Simulation summary

We ran PET-OMat-S (machine-learned potential) on BeTlCl3 in C2/m and found that its unit cell volume is 553.8 Å³, its number of formula units Z is 4 and its volume per atom is 27.69 Å³. When TiCu2 in P4/nmm is calculated with r2SCAN+rVV10, the unit cell volume (Z = 2) is 79.15 Å³. We ran r2SCAN+D4 on B2TeO6 in P-1 and found that its unit cell volume (9 atoms) is 95.94 Å³. When Al5P3As2 in C2 is calculated with HSE, the unit cell volume is 427.5 Å³, the number of formula units Z is 2 and the volume per atom is 21.38 Å³.